Calculated properties

r2SCAN+U predicts that AsCdCuHO5 (Pnma, #62) has a largest spin moment within a sphere of 0.74 μB and a best other order less best altermagnet of -1.0 meV per magnetic atom. r²SCAN gives Y2Mg2Fe (I4/mmm) a largest spin moment within a sphere of 2.66 μB.